DFT results

Calculations on C17H18N2OS (space group P-1) with r2SCAN+rVV10 yield an absolute value of the nuclear quadrupole coupling constant of sulfur of 33.8 MHz and a highest S NQR frequency of 18.8 MHz. Calculations on Ti2V2Mo3 (space group R-3m) with r2SCAN yield a wavelength of the dip in reflectivity of 390 nm and a dip reflectance of 53 %.